G₀W₀@r2SCAN (with r2SCAN's spin-orbit coupling added) gives Cd₃Zn₂TeSe₄ (Imm2, orthorhombic) a calculated spin-orbit-corrected G0W0 minimum direct gap of 1.49 eV and a calculated direct QP gap minus fundamental QP gap (G_0W_0, SOC included) of 0.00 eV.
G₀W₀@r2SCAN (with r2SCAN's spin-orbit coupling added) predicts that MgCdO₂ (Pmc2₁, orthorhombic) has a calculated spin-orbit-corrected G0W0 minimum direct gap of 3.24 eV and a calculated direct QP gap minus fundamental QP gap (G_0W_0, SOC included) of 0.00 eV.
G₀W₀@r2SCAN (with r2SCAN's spin-orbit coupling added) gives Bi₂O₃ (bismuth trioxide) (Pmn2₁, orthorhombic) a calculated spin-orbit-corrected G0W0 minimum direct gap of 3.89 eV and a calculated direct QP gap minus fundamental QP gap (G_0W_0, SOC included) of 0.03 eV.
G₀W₀@r2SCAN (with r2SCAN's spin-orbit coupling added) predicts that rhombohedral indium zinc sulfide (R3m, rhombohedral) has a calculated spin-orbit-corrected G0W0 minimum direct gap of 1.35 eV and a calculated direct QP gap minus fundamental QP gap (G_0W_0, SOC included) of 0.00 eV.
G₀W₀@r2SCAN (with r2SCAN's spin-orbit coupling added) predicts that AgMgGaSe₃ (Cm, monoclinic) has a calculated spin-orbit-corrected G0W0 minimum direct gap of 1.63 eV and a calculated direct QP gap minus fundamental QP gap (G_0W_0, SOC included) of 0.04 eV.